monoclinic K2TiSb2S6 [C2/m]
functional: r2SCAN+rVV10
energy above the convex hull: 27 meV per atom
cohesive energy E_c: 3.82 eV per atom
theoretical density: 3.33 g/cm3
formation energy with SOC: -1.013 eV per atom

triclinic CuNi2AsO6 [P1]
functional: r2SCAN+U
energy above the convex hull: 70 meV per atom
theoretical density: 6.09 g/cm3